First-principles data

Formula; Symmetry; System; Method; Result
Ti4Nb2Zn3C3; C2/c; -; r2SCAN meta-GGA; "titanium 3d density of states at the Fermi energy per eV per titanium atom 0.72; niobium 4d density of states at the Fermi energy per eV per niobium atom 0.80; zinc 3d density of states at the Fermi energy per eV per zinc atom 0.017; carbon 2p density of states at the Fermi energy per eV per carbon atom 0.073"
chalcopyrite ZnSnAs2; I-42d; holes; HSE06+SOC; "S (600 K, doping 1e+18 cm⁻³) 536 μV K⁻¹; S (600 K, doping 1e+19 cm⁻³) 342 μV K⁻¹; S (600 K, doping 1e+20 cm⁻³) 170 μV K⁻¹; S (600 K, doping 1e+21 cm⁻³) 70 μV K⁻¹"